Calculated properties

Tl4Ba3O9 [R3]; r²SCAN; electron mass (in the ab plane): 0.32 m_e; electron mass (along c): 0.27 m_e
K2HfSi3O9 [P63/m]; r²SCAN; electron mass (in the ab plane): 0.50 m_e; electron mass (along c): 0.48 m_e
C24H22Br6N4O2Pt [P-1]; r²SCAN+rVV10; electron mass (along b): 1.3 m_e; electron mass (at 9° from c): 5.3 m_e
CaGeSiO5 [C2/c]; r²SCAN; electron mass (at 16° from c): 0.43 m_e; electron mass (along b): 0.50 m_e; electron mass (at 16° from the normal to the bc plane): 0.54 m_e
La2PdTe3 [Pnma]; r²SCAN+rVV10; electron mass (along c): 0.55 m_e; electron mass (along a): 0.76 m_e; electron mass (along b): 1.1 m_e
BaPdIrO6 [P312]; r²SCAN; electron mass (in the ab plane): 16 m_e
K3Tl3ZnF8 [R-3m]; r²SCAN; electron mass (in the ab plane): 0.80 m_e; electron mass (along c): 10 m_e
CsSrInBr6 [P312]; r²SCAN+rVV10; electron mass (in the ab plane): 0.85 m_e; electron mass (along c): 0.77 m_e
NaUBr5 [C2/c]; r²SCAN+U; electron mass (along b): 35 m_e
TbDyCl3 [C2/m]; r²SCAN+rVV10; electron mass (along b): 0.87 m_e; electron mass (at 8° from c): 1.4 m_e; electron mass (at 8° from the normal to the bc plane): 5.5 m_e
LaCmZr2O7 [Imma]; r²SCAN; electron mass (along b): 0.74 m_e; electron mass (along c): 0.82 m_e; electron mass (along a): 0.89 m_e
K3GdSi2O7 [P63/mcm]; r²SCAN; electron mass (in the ab plane): 0.67 m_e; electron mass (along c): 0.59 m_e
IrP2O7 [P-1]; r²SCAN; electron mass (at 13° from [101]): 12 m_e; electron mass (at 22° from a): 17 m_e; electron mass (at 8° from b): 22 m_e
C14H14N4O6 [P-1]; r²SCAN+rVV10; electron mass (at 11° from [110]): 1.4 m_e; electron mass (at 13° from [1−10]): 2.9 m_e; electron mass (at 11° from the normal to the ab plane): 12 m_e
SbO2F [Pnna]; r²SCAN; electron mass (along a): 0.43 m_e; electron mass (along c): 0.46 m_e; electron mass (along b): 0.57 m_e
CuMo3O10·H2O [Pnma]; r²SCAN; electron mass (along a): 3.8 m_e; electron mass (along b): 5.5 m_e; electron mass (along c): 36 m_e
RbAlCrF6 [Imma]; r²SCAN+U; electron mass (along a): 3.1 m_e; electron mass (along b): 6.6 m_e; electron mass (along c): 10 m_e
AcBS3 [Pna21]; r²SCAN; electron mass (along c): 1.7 m_e; electron mass (along a): 2.0 m_e; electron mass (along b): 3.9 m_e
ordered MgW0.5Mo0.5N2 [P-6m2]; r²SCAN; electron mass (in the ab plane): 0.43 m_e
C6H13Cl2NO5 [P21]; r²SCAN+rVV10; electron mass (along b): 4.6 m_e; electron mass (at 14° from a): 24 m_e; electron mass (at 14° from the normal to the ab plane): 43 m_e
Na2Cd2OsO6 [C2/m]; r²SCAN; electron mass (along b): 0.43 m_e; electron mass (at 3° from a): 0.63 m_e; electron mass (at 3° from the normal to the ab plane): 8.5 m_e
Rb2LiTiCl6 [C2/m]; r²SCAN+U+rVV10; electron mass (along b): 3.3 m_e
SrMgPaN3 [P21/m]; r²SCAN; electron mass (at 3° from a): 2.0 m_e; electron mass (along b): 3.0 m_e; electron mass (at 3° from the normal to the ab plane): 8.1 m_e
MgCrCl4 [C2/c]; r²SCAN+U+rVV10; electron mass (at 5° from c): 3.8 m_e; electron mass (along b): 13 m_e; electron mass (at 5° from the normal to the bc plane): 44 m_e
Mo2O2(PO4)(P2O7) [C2/c]; r²SCAN+U; electron mass (at 11° from the normal to the bc plane): 1.4 m_e
CaMg2(SO4)3 [P63/m]; r²SCAN; electron mass (in the ab plane): 0.76 m_e; electron mass (along c): 0.62 m_e
CrPSe3S [C2/m]; r²SCAN+rVV10; electron mass (along b): 0.49 m_e; electron mass (at 7° from the normal to the bc plane): 0.97 m_e; electron mass (at 7° from c): 2.4 m_e
Tl3Y3HfS8 [R-3m]; r²SCAN+rVV10; electron mass (in the ab plane): 0.45 m_e; electron mass (along c): 3.6 m_e
SrCrIrO6 [P312]; r²SCAN; electron mass (in the ab plane): 2.2 m_e
Ba2BiIrO6 [P-1]; r²SCAN; electron mass (at 23° from b): 1.2 m_e; electron mass (at 8° from c): 3.1 m_e; electron mass (at 9° from the normal to the bc plane): 16 m_e
PdAu2F8 [C2/m]; r²SCAN+rVV10; electron mass (at 4° from [10−1]): 0.27 m_e; electron mass (at 29° from [101]): 8.5 m_e; electron mass (along b): 16 m_e
GaCrSbO6 [P42nm]; r²SCAN+U; electron mass (in the ab plane): 3.8 m_e